compound; space group; system; theory; electron-phonon resistivity at 300 K [μΩ-cm]; experiment
Sc₂RuSi; Fm3̄m; -; DFT-r2SCAN; 33; -
Pt; Fm-3m; +3.6% shear strain between [110] and [001]; DFT-r2SCAN; 10; unstrained Pt (Fm-3m): resistivity 10.5 μΩ cm (bulk)
Th₂SbP; R3̄m; -; DFT-PBEsol; 31; -
HfC; Fm-3m; on the lattice of TaC; DFT-r2SCAN; 9; unstrained HfC (rock salt, Fm-3m): resistivity 45 μΩ cm